First-principles data

intermetallic Mg2IrIn3 [#194]; DFT (r2SCAN); average interband dielectric loss factor ε″ over the 800–2500 nm band: 33